DFT results

As measured, KMnF3 (Pm-3m) has an ordered moment of 5.1 μB (perovskite, for Mn, neutron diffraction). When cubic perovskite potassium manganese fluoride in Pm-3m is calculated with AM05, the spin moment of Mn is 4.10 μB.